Computed values

Formula & Symmetry & System & Theory & Vacancy-induced Δμ$_{tot}$ [Bohr magnetons] \\
\hline
Rh$_{2}$Y$_{7}$Te$_{2}$ & Imm2, no. 44 & neutral Y vacancy & r2SCAN meta-GGA & 3.61 \\